Simulation summary

Task: estimate the DFT-r2SCAN result for AgBa2O6Re (space group Fm-3m) (remark: doubtful: two programs disagree under PBEsol).
Answer: theoretical minimum direct energy gap 1.082 eV